Computed values

BaAl2Te4 (space group Cccm) by PBEsol -> cell volume V 956.9 Å³, number of atoms in the cell 28
NiCo2Pd (space group P3m1) by PET-OMat-S (machine-learned potential) -> cell volume V (Z = 1) 48.50 Å³
AuSn2 (space group R-3m) by SOGGA -> cell volume V (hexagonal axes, 9 atoms) 219.7 Å³
CoAu3Sn6 (space group P2_1/c) by r²SCAN -> cell volume V (20 atoms) 447.4 Å³, volume per atom 22.37 Å³